Computed values

Ti$_2$Tb$_2$O$_5$S$_2$ (I4/mmm), at 600 K by r²SCAN → frequency below which phonons contribute 50% of κ$_L$ 69 cm⁻¹, frequency below which phonons contribute 90% of κ$_L$ 347 cm⁻¹
RuGaO$_4$ (P2$_1$/c), at 300 K by r²SCAN → frequency below which phonons contribute 50% of κ$_L$ 91 cm⁻¹, frequency below which phonons contribute 90% of κ$_L$ 220 cm⁻¹